Crystal & Space group & System & Theory & Binding energy from the Fermi level [eV] & Binding energy shift [eV] & Initial state part of the shift [eV] & Screening part of the shift [eV] \\
\hline
Heusler Ru$_2$MnSi & Fm$\bar{3}$m, #225 & Si 2p core electrons, reference: silicon, in space group 227 & r2SCAN & 99.66 & 0.87 & 0.94 & -0.07 \\
diiridium phosphide & Fm$\bar{3}$m, #225 & Ir 4f core electrons, reference: iridium, in space group 225 & r2SCAN & 60.42 & -0.38 & -0.79 & 0.41 \\
cubic iron germanide & - & Ge 3d core electrons, reference: germanium, in space group 227 & r2SCAN & 29.04 & -0.32 & 0.01 & -0.34 \\
CrB-type YCo & Cmcm, #63 & Co 2p core electrons, reference: CoTe2, in space group 164 & r2SCAN & 778.20 & 0.14 & 0.43 & -0.29 \\